{"formula": "Tl3PaPu3Se8", "sg": "R-3m", "xc": "r²SCAN+rVV10", "unit-cell volume (hexagonal axes) [Å³]": 1424, "number of formula units Z": 3, "volume per atom [Å³]": 31.65}
{"formula": "Mg2CoNpO6", "sg": "R3", "xc": "r²SCAN+U", "unit-cell volume (hexagonal axes, 30 atoms) [Å³]": 342.3}
{"formula": "Al₁₁Cu", "sg": "C2/m, no. 12", "xc": "PBEsol", "unit-cell volume [Å³]": 379.1, "number of formula units Z": 2}
{"formula": "CrTlS₂", "sg": "R3m, no. 160", "xc": "MACE-MPA-0 (machine-learned potential)", "unit-cell volume (hexagonal axes, Z = 3) [Å³]": 273.2, "volume per atom [Å³]": 22.77}
{"formula": "RbH2PO4", "sg": "P21/m", "xc": "PBE", "unit-cell volume (Z = 2) [Å³]": 226.1, "volume per atom [Å³]": 14.13}
{"formula": "MnBa₂Te₃", "sg": "Pnma, no. 62", "xc": "r²SCAN+rVV10", "unit-cell volume (24 atoms) [Å³]": 875.3, "volume per atom [Å³]": 36.47}
{"formula": "TiCdCu₂Se₄", "sg": "Amm2, no. 38", "xc": "PBEsol", "unit-cell volume (16 atoms) [Å³]": 366.1, "volume per atom [Å³]": 22.88}
{"formula": "Ta₂HfSb", "sg": "Cmcm, no. 63", "xc": "r²SCAN+rVV10", "unit-cell volume [Å³]": 315.2, "number of formula units Z": 4, "volume per atom [Å³]": 19.70}
{"formula": "VNbTiN₃", "sg": "C2, no. 5", "xc": "PBEsol", "unit-cell volume (Z = 2) [Å³]": 113.6, "volume per atom [Å³]": 9.464}
{"formula": "Al2Ga2AsPSb2", "sg": "Pm", "xc": "PBE+D3", "unit-cell volume [Å³]": 205.6, "number of atoms in the cell": 8}
{"formula": "YbCsI₃", "sg": "Pnma, no. 62", "xc": "PET-OMat-S+D3(BJ) (machine-learned potential)", "unit-cell volume [Å³]": 833.6, "number of atoms in the cell": 20}
{"formula": "Nb₆Al₂O₁₁", "sg": "P3̄m1, no. 164", "xc": "r²SCAN", "unit-cell volume [Å³]": 222.3, "number of formula units Z": 1, "volume per atom [Å³]": 11.70}